Simulation summary

compound, symmetry, functional, result
Ir2CoGa, "P4/mmm, #123", r²SCAN, m(Ir) 0.41 μ_B; m(Co) 2.25 μ_B
Ag2Rh3O8, "C2/m, #12", r²SCAN, m(Ag) 0.06 μ_B